First-principles data

* SrCrCuAs2 (I-4m2): DFT-r2SCAN shear modulus 25.8 GPa, Young's modulus 68.0 GPa, Poisson ratio 0.32, density 5.71 g/cm³, hydrostatic bulk modulus 61.0 GPa, universal anisotropy index 0.51
* NbRhP (Pnma): DFT-r2SCAN shear modulus 89.3 GPa, Young's modulus 239 GPa, Poisson ratio 0.34, density 8.85 g/cm³, hydrostatic bulk modulus 245 GPa, universal anisotropy index 0.62
* LiSrCaGe3 (Fmmm): DFT-r2SCAN shear modulus 34 GPa, Young's modulus 82 GPa
* Ca3MoO6 (R-3): DFT-r2SCAN shear modulus 51.5 GPa, Young's modulus 135 GPa, Poisson ratio 0.31, density 3.76 g/cm³, hydrostatic bulk modulus 117 GPa, universal anisotropy index 0.27
* orthorhombic zinc tin nitride (Pna2_1): DFT-r2SCAN shear modulus 70 GPa, Young's modulus 183 GPa
* MgHfIrZn (F-43m): DFT-r2SCAN shear modulus 55.0 GPa, Young's modulus 146 GPa, Poisson ratio 0.33, density 11.6 g/cm³, hydrostatic bulk modulus 145 GPa, universal anisotropy index 1.6
* Ga3Sn4 (C2/m): DFT-r2SCAN shear modulus 20.4 GPa, Young's modulus 54.5 GPa, Poisson ratio 0.34, density 6.73 g/cm³, hydrostatic bulk modulus 55.4 GPa, universal anisotropy index 4.1
* TbMn6Sn6 (P6/mmm): DFT-r2SCAN shear modulus 48.3 GPa, Young's modulus 114 GPa, Poisson ratio 0.18, density 7.79 g/cm³, hydrostatic bulk modulus 59.0 GPa, universal anisotropy index 0.05
* C10H12N6O2 (P2_1/c): r2SCAN+rVV10 shear modulus 5.7 GPa, Young's modulus 15.3 GPa, Poisson ratio 0.35, density 1.55 g/cm³, hydrostatic bulk modulus 15.6 GPa, universal anisotropy index 4.7
* Zr3NiRh2 (Cmmm): DFT-r2SCAN shear modulus 26.8 GPa, Young's modulus 76.2 GPa, Poisson ratio 0.42, density 8.65 g/cm³, hydrostatic bulk modulus 165 GPa, universal anisotropy index 1.2
* Au2GeP2 (I41md): DFT-r2SCAN shear modulus 19 GPa, Young's modulus 53 GPa
* Ca5Rh2Ag (I4/mcm): DFT-r2SCAN shear modulus 17.0 GPa, Young's modulus 44.1 GPa, Poisson ratio 0.30, density 4.03 g/cm³, hydrostatic bulk modulus 35.2 GPa, universal anisotropy index 0.45
* Sc3Hf2WOs6 (P-3m1): DFT-r2SCAN shear modulus 122 GPa, Young's modulus 311 GPa
* PtGaF6 (P-1): DFT-r2SCAN shear modulus 29.2 GPa, Young's modulus 71.5 GPa, Poisson ratio 0.22, density 6.38 g/cm³, hydrostatic bulk modulus 40.6 GPa, universal anisotropy index 5.0
* TiGeO3 (R-3): DFT-r2SCAN shear modulus 24 GPa, Young's modulus 60 GPa
* YMn6Ge6 (P6/mmm): DFT-r2SCAN shear modulus 97 GPa, Young's modulus 233 GPa
* CaAg2RuF8 (P2/m): DFT-r2SCAN shear modulus 14.8 GPa, Young's modulus 38.4 GPa, Poisson ratio 0.30, density 4.86 g/cm³, hydrostatic bulk modulus 19.6 GPa, universal anisotropy index 4.0
* AuSc6Se3S2 (C2/m): DFT-r2SCAN shear modulus 49.7 GPa, Young's modulus 125 GPa, Poisson ratio 0.26, density 5.38 g/cm³, hydrostatic bulk modulus 86.0 GPa, universal anisotropy index 0.82
* Y3InO (P4/nmm): DFT-r2SCAN shear modulus 30.7 GPa, Young's modulus 80.9 GPa, Poisson ratio 0.32, density 5.64 g/cm³, hydrostatic bulk modulus 74.7 GPa, universal anisotropy index 8.3
* ZnCr2VO6 (P1): r2SCAN+U shear modulus 94.1 GPa, Young's modulus 246 GPa, Poisson ratio 0.31, density 5.30 g/cm³, hydrostatic bulk modulus 208 GPa, universal anisotropy index 0.08
* bismuth monosulfide (BiS) (Pnma): r2SCAN+rVV10 shear modulus 15.4 GPa, Young's modulus 39.2 GPa, Poisson ratio 0.27, density 7.27 g/cm³, hydrostatic bulk modulus 27.6 GPa, universal anisotropy index 2.7; vs experimental value: BiS (phase not stated): density 7.7 g/cm³
* Sc2CoIr (Fm-3m): DFT-r2SCAN shear modulus 71.5 GPa, Young's modulus 183 GPa, Poisson ratio 0.28, density 8.77 g/cm³, hydrostatic bulk modulus 139 GPa, universal anisotropy index 0.00
* copper(I) hexafluoroantimonate (CuSbF6) (Fm-3m): DFT-r2SCAN shear modulus 16.4 GPa, Young's modulus 45.2 GPa, Poisson ratio 0.38, density 3.79 g/cm³, hydrostatic bulk modulus 61.4 GPa, universal anisotropy index 1.7
* Ag2In2Te3S (C2): r2SCAN+rVV10 shear modulus 14 GPa, Young's modulus 37 GPa